Computed values

- Ba2RuFeO6 (P4/mmm), P4/mmm order with 67% unlike pairs: HSE06 largest spin moment on one atom 4.194 μB
- CrMgRbCl6 (P312, No. 149), ferromagnetic (0001) sheets with alternating magnetization: HSE06 largest spin moment on one atom 2.961 μB
- CuCrO4 (copper(II) chromate) (Cmcm, No. 63): HSE06 largest spin moment on one atom 0.784 μB
- CoCdMgAs2O8 (P1, No. 1), -0.8% equibiaxial strain in (001): r2SCANh largest spin moment on one atom 2.728 μB
- Mn2Mg2S3Se (Cm, No. 8), uniaxial ε_[001] = +3%, ε⊥ = 0: TASK largest spin moment on one atom 4.529 μB
- InGaZnO4 (IGZO) (R3m, No. 160), Ir_Ga, 1 of 4 replaced: HSE06 (remark: doubtful: differences from other cells or methods may come from unequal k-meshes, smearings or other settings) largest spin moment on one atom 1.148 μB
- FeNi5Ga2 (I4/mmm), (100) surface, 3.7 Å film: HSE06 largest spin moment on one atom 3.357 μB
- MgMn3Se2Te2 (P3m1): vdW-DF2 largest spin moment on one atom 4.607 μB
- Co4B6O13 (I-43m, No. 217): PBEsol (remark: not the ground state) largest spin moment on one atom 2.446 μB
- (010) MnCuSrTe3 surface (P21/m, No. 11), slab thickness = 4.1 Å: r2SCAN+rVV10 largest spin moment on one atom 4.274 μB
- (100) orthorhombic bismuth manganite surface, slab thickness = 8.4 Å: r2SCAN largest spin moment on one atom 3.489 μB
- NiIrCa2O6 (C2/m, No. 12), Pt_Ir, 1 of 4 replaced: r2SCAN largest spin moment on one atom 1.738 μB
- Mn2CaNP (Cmcm, No. 63): HSE06 largest spin moment on one atom 2.845 μB
- C10H24Cu2N4O8 (P-1, No. 2): rVV10 (remark: not the ground state) largest spin moment on one atom 0.570 μB
- MnCs2F2Cl4 (I4/mmm, No. 139): PBEsol largest spin moment on one atom 2.787 μB, magnetocrystalline anisotropy (positive for an easy axis) -0.010 meV/atom, magnetocrystalline anisotropy per volume (positive for an easy axis) -0.061 MJ/m³, orbital moment of the most magnetic element 0.002 μB
- AmCl3 (americium(III) chloride) (P63/m, No. 176): PBEsol+SOC largest spin moment on one atom 5.641 μB, largest orbital moment on one atom, in size 1.769 μB
- PuNaCO5 (P63/mmc, No. 194), +3.6% biaxial strain parallel to (11-20), zero out-of-plane strain: r2SCAN largest spin moment on one atom 2.419 μB, energy relative to the unstrained cell 9.964 meV/atom, mean in-plane stress, positive in tension 3.136 GPa